crystal & space group & method & result \\
\hline
Ba$_3$In$_2$Ga$_2$ & Immm & r2SCAN & unit cell volume 507.6 Å³; number of atoms in the cell 14 \\
Zr$_8$Al$_2$C$_3$N$_3$ & P$\bar{3}$m1 & MACE-MPA-0 (machine-learned potential) & unit cell volume (16 atoms) 236.4 Å³ \\
GdY$_7$Si$_8$O$_{28}$ & P1 & r2SCAN & unit-cell volume 564.1 Å³; number of formula units Z 1 \\
BaPd$_2$Se$_4$ & P2$_1$/m & r²SCAN+rVV10 & cell volume 350.0 Å³; number of formula units Z 2 \\